Calculated properties

At the r²SCAN level, AlCaGe2 in P-3m1, no. 164 shows an Im ε_inter at ħω = 3 eV of 25 and an Im ε_inter at ħω = 5 eV of 11.
According to r²SCAN, Ni2FeW in I4/mmm, no. 139 has an Im ε_inter at ħω = 0.5 eV of 56, an Im ε_inter at ħω = 0.75 eV of 44, an Im ε_inter at ħω = 1 eV of 35, an Im ε_inter at ħω = 1.25 eV of 29, an Im ε_inter at ħω = 1.5 eV of 28 and an Im ε_inter at ħω = 2 eV of 30.
According to r²SCAN, TiLuGe in P4/nmm, no. 129 has an Im ε_inter at ħω = 0.5 eV of 23, an Im ε_inter at ħω = 0.75 eV of 20, an Im ε_inter at ħω = 1 eV of 19, an Im ε_inter at ħω = 1.25 eV of 20, an Im ε_inter at ħω = 1.5 eV of 21 and an Im ε_inter at ħω = 2 eV of 16.
According to r²SCAN, InMg2Ba3 in Cmmm, no. 65 has an Im ε_inter at ħω = 3 eV of 6.6 and an Im ε_inter at ħω = 5 eV of 2.3.
At the r²SCAN level, Ti4N3 in I4/mmm, no. 139 shows an Im ε_inter at ħω = 0.5 eV of 64, an Im ε_inter at ħω = 0.75 eV of 55, an Im ε_inter at ħω = 1 eV of 40, an Im ε_inter at ħω = 1.25 eV of 27, an Im ε_inter at ħω = 1.5 eV of 29 and an Im ε_inter at ħω = 2 eV of 17.
At the r²SCAN level, Al5NiMnZr in I4mm, no. 107 shows an Im ε_inter at ħω = 3 eV of 17 and an Im ε_inter at ħω = 5 eV of 12.
At the r²SCAN level, TaMn2B4 in Immm shows an Im ε_inter at ħω = 0.5 eV of 39, an Im ε_inter at ħω = 0.75 eV of 35, an Im ε_inter at ħω = 1 eV of 34, an Im ε_inter at ħω = 1.25 eV of 32, an Im ε_inter at ħω = 1.5 eV of 29 and an Im ε_inter at ħω = 2 eV of 24.
At the r2SCAN+rVV10 level, FeTm6Sb2 in P-62m, no. 189 shows an Im ε_inter at ħω = 0.5 eV of 38, an Im ε_inter at ħω = 0.75 eV of 36, an Im ε_inter at ħω = 1 eV of 31, an Im ε_inter at ħω = 1.25 eV of 25, an Im ε_inter at ħω = 1.5 eV of 20 and an Im ε_inter at ħω = 2 eV of 12.
According to r²SCAN, InCuNb in I4mm, no. 107 has an Im ε_inter at ħω = 3 eV of 25 and an Im ε_inter at ħω = 5 eV of 12.
According to r²SCAN, TaZr2 in Cm, no. 8 has an Im ε_inter at ħω = 3 eV of 15 and an Im ε_inter at ħω = 5 eV of 13.
At the r²SCAN level, InIrLa2C in P4/mmm, no. 123 shows an Im ε_inter at ħω = 3 eV of 8.6 and an Im ε_inter at ħω = 5 eV of 6.0.
At the r²SCAN level, In2Cu4MgSc in P4/mmm, no. 123 shows an Im ε_inter at ħω = 0.5 eV of 68, an Im ε_inter at ħω = 0.75 eV of 39, an Im ε_inter at ħω = 1 eV of 35, an Im ε_inter at ħω = 1.25 eV of 30, an Im ε_inter at ħω = 1.5 eV of 32 and an Im ε_inter at ħω = 2 eV of 23.
At the r²SCAN level, AgIr3La2Sb4 in P-4m2, no. 115 shows an Im ε_inter at ħω = 3 eV of 11 and an Im ε_inter at ħω = 5 eV of 8.1.
At the r²SCAN level, AuRuY2 in P4/mmm, no. 123 shows an Im ε_inter at ħω = 0.5 eV of 8.9, an Im ε_inter at ħω = 0.75 eV of 20, an Im ε_inter at ħω = 1 eV of 37, an Im ε_inter at ħω = 1.25 eV of 30, an Im ε_inter at ħω = 1.5 eV of 19 and an Im ε_inter at ħω = 2 eV of 14.
At the r²SCAN level, AlIn4Mg3Sr2 in P-4m2, no. 115 shows an Im ε_inter at ħω = 0.5 eV of 37, an Im ε_inter at ħω = 0.75 eV of 23, an Im ε_inter at ħω = 1 eV of 25, an Im ε_inter at ħω = 1.25 eV of 22, an Im ε_inter at ħω = 1.5 eV of 22 and an Im ε_inter at ħω = 2 eV of 21.
According to r²SCAN, Mo4W5V in P4/mmm, no. 123 has an Im ε_inter at ħω = 0.5 eV of 46, an Im ε_inter at ħω = 0.75 eV of 31, an Im ε_inter at ħω = 1 eV of 32, an Im ε_inter at ħω = 1.25 eV of 32, an Im ε_inter at ħω = 1.5 eV of 31 and an Im ε_inter at ħω = 2 eV of 25.
At the r²SCAN level, HfPS in Immm, no. 71 shows an Im ε_inter at ħω = 0.5 eV of 18, an Im ε_inter at ħω = 0.75 eV of 8.5, an Im ε_inter at ħω = 1 eV of 6.9, an Im ε_inter at ħω = 1.25 eV of 5.1, an Im ε_inter at ħω = 1.5 eV of 4.1 and an Im ε_inter at ħω = 2 eV of 4.1.
At the r²SCAN level, BiAu2Pd in Pmmn, no. 59 shows an Im ε_inter at ħω = 0.5 eV of 66, an Im ε_inter at ħω = 0.75 eV of 67, an Im ε_inter at ħω = 1 eV of 55, an Im ε_inter at ħω = 1.25 eV of 47, an Im ε_inter at ħω = 1.5 eV of 33 and an Im ε_inter at ħω = 2 eV of 21.
At the r²SCAN level, AgCu4Sr in F-43m, no. 216 shows an Im ε_inter at ħω = 3 eV of 7.3 and an Im ε_inter at ħω = 5 eV of 4.2.
According to r²SCAN, Al8La3Sr in P3m1, no. 156 has an Im ε_inter at ħω = 3 eV of 14 and an Im ε_inter at ħω = 5 eV of 7.1.
At the r2SCAN+rVV10 level, Y3Se4 in C2/m, no. 12 shows an Im ε_inter at ħω = 0.5 eV of 2.4, an Im ε_inter at ħω = 0.75 eV of 2.9, an Im ε_inter at ħω = 1 eV of 2.7, an Im ε_inter at ħω = 1.25 eV of 2.6, an Im ε_inter at ħω = 1.5 eV of 0.99 and an Im ε_inter at ħω = 2 eV of 0.58.
According to r²SCAN, V6MoRu in Amm2 has an Im ε_inter at ħω = 3 eV of 25 and an Im ε_inter at ħω = 5 eV of 11.
According to r²SCAN, AuZr4Ge in P4/mcc, no. 124 has an Im ε_inter at ħω = 3 eV of 11 and an Im ε_inter at ħω = 5 eV of 8.5.
According to r²SCAN, Mo2NbTa in P4/mmm, no. 123 has an Im ε_inter at ħω = 0.5 eV of 55, an Im ε_inter at ħω = 0.75 eV of 34, an Im ε_inter at ħω = 1 eV of 29, an Im ε_inter at ħω = 1.25 eV of 29, an Im ε_inter at ħω = 1.5 eV of 23 and an Im ε_inter at ħω = 2 eV of 17.
According to r²SCAN, ZnPd6Ba2P in R-3m, no. 166 has an Im ε_inter at ħω = 0.5 eV of 24, an Im ε_inter at ħω = 0.75 eV of 20, an Im ε_inter at ħω = 1 eV of 30, an Im ε_inter at ħω = 1.25 eV of 27, an Im ε_inter at ħω = 1.5 eV of 24 and an Im ε_inter at ħω = 2 eV of 18.
According to r²SCAN, CuIr2YB in P4/mmm, no. 123 has an Im ε_inter at ħω = 0.5 eV of 11, an Im ε_inter at ħω = 0.75 eV of 8.4, an Im ε_inter at ħω = 1 eV of 7.0, an Im ε_inter at ħω = 1.25 eV of 12, an Im ε_inter at ħω = 1.5 eV of 21 and an Im ε_inter at ħω = 2 eV of 20.
According to r²SCAN, La2ScIr3Ge4 in P-4m2 has an Im ε_inter at ħω = 0.5 eV of 62, an Im ε_inter at ħω = 0.75 eV of 41, an Im ε_inter at ħω = 1 eV of 27, an Im ε_inter at ħω = 1.25 eV of 18, an Im ε_inter at ħω = 1.5 eV of 16 and an Im ε_inter at ħω = 2 eV of 13.
At the r²SCAN level, Zn6Mg22Sr in Fm-3m, no. 225 shows an Im ε_inter at ħω = 0.5 eV of 120, an Im ε_inter at ħω = 0.75 eV of 71, an Im ε_inter at ħω = 1 eV of 58, an Im ε_inter at ħω = 1.25 eV of 33, an Im ε_inter at ħω = 1.5 eV of 26 and an Im ε_inter at ħω = 2 eV of 16.
At the r²SCAN level, Al2PdNi2 in P4/mbm, no. 127 shows an Im ε_inter at ħω = 0.5 eV of 29, an Im ε_inter at ħω = 0.75 eV of 35, an Im ε_inter at ħω = 1 eV of 30, an Im ε_inter at ħω = 1.25 eV of 22, an Im ε_inter at ħω = 1.5 eV of 20 and an Im ε_inter at ħω = 2 eV of 14.
According to r²SCAN, SnInCu2 in Pmm2, no. 25 has an Im ε_inter at ħω = 3 eV of 7.0 and an Im ε_inter at ħω = 5 eV of 5.8.
According to r²SCAN, AgMg3Ba2Ge4 in P-4m2, no. 115 has an Im ε_inter at ħω = 3 eV of 17 and an Im ε_inter at ħω = 5 eV of 5.7.
At the r²SCAN level, MoFe2Pt in I-4m2 shows an Im ε_inter at ħω = 0.5 eV of 71, an Im ε_inter at ħω = 0.75 eV of 51, an Im ε_inter at ħω = 1 eV of 43, an Im ε_inter at ħω = 1.25 eV of 37, an Im ε_inter at ħω = 1.5 eV of 33 and an Im ε_inter at ħω = 2 eV of 32.